Simulation summary

r²SCANh predicts that CsCa7W8O31F (P1) has a density of 6.08 g/cm³ and an energy above competing phases of 51 meV/atom.
r²SCAN+rVV10 gives trigonal scandium indium selenide (ScIn₃Se₆) (P-31m) a density of 5.10 g/cm³, an energy above competing phases of 27 meV/atom and a cohesive energy of 3.81 eV/atom.
r²SCAN+rVV10 gives tetragonal TaO₂(NO₃) (I4/m) a density of 4.31 g/cm³ and a cohesive energy of 5.55 eV/atom.
r2SCAN gives FeZn7 (Fm-3m) a density of 7.86 g/cm³, an energy above competing phases of 27 meV/atom, a cohesive energy of 1.86 eV/atom and a states at Fermi level of 0.28 per eV per atom. In experiments on FeZn7 (δ1, P63/mmc), the density is 7.25 g/cm³.
r2SCAN predicts that orthorhombic intermetallic La₂AgCu₃ (Pmm2) has a density of 7.336 g/cm³, a mean distance to the nearest neighbour of 2.711 Å, a lattice constant a of 3.847 Å, a lattice constant b of 4.384 Å, a lattice constant c of 7.735 Å and a mean distance from the Ag site to its 3 nearest neighbours of 2.624 Å.
HSE06 predicts that cubic calcium aluminum bismuth oxide (Ca₂AlBiO₆) (Fm-3m) has a density of 5.721 g/cm³, a mean distance to the nearest neighbour of 2.072 Å, a lattice constant a of 7.821 Å and a mean distance from the Ca site to its 12 nearest neighbours of 2.766 Å.
r2SCAN gives triclinic bismuth indium gallium oxide (BiIn₂₈Ga₃O₄₈) (P-1) a density of 7.09 g/cm³, an energy above competing phases of 24 meV/atom and a cohesive energy of 4.51 eV/atom.
r2SCAN predicts that triclinic lanthanum nickel boride (LaNiB) (P-1) has a density of 6.86 g/cm³, an energy above competing phases of 96 meV/atom, a cohesive energy of 5.26 eV/atom and a states at Fermi level of 0.65 per eV per atom.
r2SCAN predicts that rhombohedral PaCF (R-3m) has a density of 9.84 g/cm³, an energy above competing phases of -11 meV/atom and a cohesive energy of 6.98 eV/atom.
r²SCAN+rVV10 predicts that triclinic magnesium tungsten selenide (Mg₂WSe₅) (P1) has a density of 5.72 g/cm³, an energy above competing phases of 58 meV/atom and a cohesive energy of 4.11 eV/atom.
r2SCAN predicts that trigonal K₂BaCaNb₂O₈ (P-3m1) has a density of 3.93 g/cm³, an energy above competing phases of 27 meV/atom and a cohesive energy of 5.85 eV/atom.
r²SCAN+rVV10 predicts that a-Sn₀.₅In₀.₃Ge₀.₂O₁.₈₅ (remark: a learned potential made the glass) has a density of 6.308 g/cm³, a Young's modulus of 109.878 GPa, a mean coordination of the cations of 5.597, a mean bond length of 2.054 Å and a formation energy of -1.753 eV/atom.
r²SCAN+rVV10 predicts that monoclinic titanium tin platinum telluride (TiSnPtTe₆) (Cm) has a density of 7.105 g/cm³, a mean distance to the nearest neighbour of 2.755 Å, a lattice constant a of 15.10 Å, a lattice constant b of 3.998 Å, a lattice constant c of 9.093 Å and a β of the conventional cell of 106.3 °.
r2SCAN predicts that orthorhombic tantalum vanadium phosphide (Ta₃VP₄) (Pmm2) has a density of 9.84 g/cm³, an energy above competing phases of 26 meV/atom, a cohesive energy of 6.23 eV/atom and a states at Fermi level of 0.06 per eV per atom.
r2SCAN gives monoclinic K₂CuFe(CN)₆ (C2/m) a density of 2.35 g/cm³.
r²SCAN+U predicts that hexagonal strontium titanium tantalum oxide (Sr₃Ti₆Ta₂O₂₁) (P6₃/mcm) has a density of 5.22 g/cm³, an energy above competing phases of 84 meV/atom and a states at Fermi level of 0.31 per eV per atom.
r2SCAN gives orthorhombic Cs₃RbSr₂Ca₂As₄ (Fmm2) a density of 3.700 g/cm³, a mean distance to the nearest neighbour of 3.242 Å, a lattice constant a of 10.65 Å, a lattice constant b of 10.65 Å, a lattice constant c of 16.44 Å and a mean distance from Rb to its nearest neighbour of 3.612 Å.
r2SCAN gives monoclinic palladium platinum germanide (Pd₂Pt₂Ge) (Pm) a density of 14.09 g/cm³, a mean distance to the nearest neighbour of 2.487 Å, a mean distance from Pd to its 2 nearest neighbours of 2.490 Å and a mean distance from Pt to its 2 nearest neighbours of 2.493 Å.
r2SCAN predicts that L12 TiCo3 (Pm-3m) has a density of 8.09 g/cm³, a cohesive energy of 4.85 eV/atom and a states at Fermi level of 0.84 per eV per atom.
r2SCAN gives orthorhombic strontium titanium nitride (Sr₇TiN₆) (Pbcn) a density of 4.63 g/cm³, an energy above competing phases of -1 meV/atom and a cohesive energy of 4.26 eV/atom.
r2SCAN predicts that Sr5Pt2Zn5 (C2/m) has a density of 5.86 g/cm³, an energy above competing phases of 42 meV/atom, a cohesive energy of 2.78 eV/atom and a states at Fermi level of 0.58 per eV per atom.
r2SCAN predicts that monoclinic La₆Si₂N (P2₁/c) has a density of 5.67 g/cm³.
r²SCAN+rVV10 predicts that cubic lithium silver hafnium telluride (LiAg₃HfTe₄) (P-43m) has a density of 6.33 g/cm³, an energy above competing phases of 33 meV/atom and a cohesive energy of 3.61 eV/atom.
r²SCAN+rVV10 predicts that hexagonal rhodium zinc antimonide (RhZn₃Sb₃) (P6₃/mmc) has a density of 7.71 g/cm³, an energy above competing phases of 148 meV/atom, a cohesive energy of 2.87 eV/atom and a states at Fermi level of 0.38 per eV per atom.